compound	symmetry	case	method	remark	result
In2Ga2AsP3	R3m	1 GPa	SevenNet-0 (machine-learned potential)	-	minimum optical phonon frequency ω_min at the Γ point (imaginary modes negative) 20.77 1/cm
Ca3InTe4	Pm-3m	-	DFT (r2SCAN)	-	ρ 4.82 g/cc; energy above the convex hull of competing phases 47 meV atom⁻¹; E_coh 3.73 eV atom⁻¹; electronic density of states at the Fermi level N(E_F) 0.17 per eV per atom
K2ReO3	P63/mcm	-	r2SCAN+SOC	-	r2SCAN+SOC band gap 2.36 eV
Y2Cu4InGa3	P-4m2	-	DFT (r2SCAN)	-	reflectance dip wavelength 400 nm; R_min at the reflectivity dip 39 %
SrCuSeF	P4/nmm	vacancy on the Cu sublattice (VCu), in the growth regime where the defect forms most readily	r2SCAN with HSE06 band edges	-	ΔH_f (E_F = E_VBM + E_g/2) -0.63 eV
NiRhTaO6	P42nm	-	r2SCAN+U shifted to the HSE06 gap	-	refractive index extrapolated to infinite wavelength 3.51; high-frequency dielectric constant ε_∞ 12.3; refractive index at 589 nm 2.64; Δn(λ → ∞) 0.252; double refraction for 589 nm light 0.593; E_onset (direct absorption, α = 1/μm) 1.16 eV
PdPtAuCu2	Cm	-	DFT (r2SCAN)	without LO-TO splitting	maximum zone-center phonon frequency (no LO-TO splitting) 204 1/cm
ScGaAl	Pnma	-	DFT (r2SCAN)	metallic, and in good metals electrons carry most of the heat	bulk/shear modulus ratio 1.60; longitudinal sound velocity 6.21 km s⁻¹; S-wave velocity V_S 3.63 km s⁻¹; mean sound velocity v_m 4.02 km s⁻¹; Debye temperature (Θ_D) 457 K; minimum lattice thermal conductivity 1.1 W/(m·K)